Calculated properties

Zr5Ti7O24 [P2] | HSE06 | computed direct gap Eg^dir: 4.53 eV | computed SOC-corrected band gap: 4.52 eV